Simulation summary

Q: What does HSE06 hybrid DFT give for CeZrF$_{7}$ (P2$_{1}$)?
A: The theoretical min. direct gap is 4.44 eV.

Task: estimate the HSE06 hybrid DFT result for CaC$_{4}$O$_{4}$ (calcium squarate) (I4$_{1}$/amd).
Answer: theoretical min. direct gap 5.50 eV and theoretical band gap with SOC 5.43 eV

Q: What does HSE06 hybrid DFT give for CsSc(CO$_{3}$)$_{2}$ (C2/c)?
A: The theoretical min. direct gap is 5.76 eV and the theoretical band gap with SOC is 5.47 eV.

Q: What does HSE06 hybrid DFT give for Ti$_{2}$ZnBaO$_{6}$ (C2/c)?
A: The theoretical min. direct gap is 4.90 eV and the theoretical band gap with SOC is 4.88 eV.

Task: estimate the HSE06 hybrid DFT result for Cr4Al (R-3m).
Answer: theoretical min. direct gap 0.87 eV

Q: What does HSE06 hybrid DFT give for Yb(NH$_{2}$)$_{2}$ (I4$_{1}$/amd)?
A: The theoretical min. direct gap is 0.58 eV.

Q: What does HSE06 hybrid DFT give for C$_{28}$H$_{24}$CoN$_{18}$ (P$\bar{1}$)?
A: The theoretical min. direct gap is 4.33 eV.

Task: estimate the evGW0 result for diamond-cubic Ge (Fd-3m) (on the r2SCAN structure).
Answer: theoretical min. direct gap 0.84 eV

Task: estimate the B3LYP result for B1 lead sulfide (on the r2SCAN+rVV10 structure).
Answer: theoretical min. direct gap 1.28 eV
Experiment gives it a smallest direct gap of 0.41 eV (rocksalt, 300 K).

Q: What does HSE06 hybrid DFT give for GaAlN$_{2}$ (P3m1)?
A: The theoretical min. direct gap is 4.05 eV.

Q: What does HSE06 hybrid DFT give for CaAl$_{3}$NOF$_{12}$ (R3m)?
A: The theoretical min. direct gap is 3.93 eV.

Q: What does HSE06+D3 give for Ag$_{2}$SiTe$_{2}$Se (Cmc2$_{1}$)?
A: The theoretical min. direct gap is 1.62 eV, the crystallographic density D$_{x}$ is 5.94 g/cm^3 and the energy relative to competing phases is 78 meV/atom.